Computed values

With r2SCAN with HSE06 band edges, we obtain for half-Heusler TiPtGe (F-43m) a p-type pinning energy E_pin(p) − E_VBM of -0.29 eV and an n-type doping limit below the CBM of 0.02 eV.

Calculations on B1 Ba1 F2 Ga1 O3 (P6_3/m, hexagonal) with r2SCAN with HSE06 band edges (remark: only lower bounds) yield a p-type pinning energy E_pin(p) − E_VBM of 1.97 eV and an n-type doping limit below the CBM of 1.43 eV.

Calculations on laurite (RuS2) with r2SCAN with HSE06 band edges yield a p-type pinning energy E_pin(p) − E_VBM of -0.37 eV and an n-type doping limit below the CBM of -1.41 eV.

Calculations on wurtzite-stannite Ag2ZnSiS4 with r2SCAN with HSE06 band edges yield a p-type pinning energy E_pin(p) − E_VBM of 0.02 eV and an n-type doping limit below the CBM of 1.31 eV.